Calculated properties

DFT-r2SCAN predicts that Na3LiB4C4 [P-6m2] (remark: doubtful: the cell and its end members may not have kept one structure) has a ΔE_mix vs. P-6m2 NaBC and P-6m2 LiBC of 24.32 meV atom⁻¹.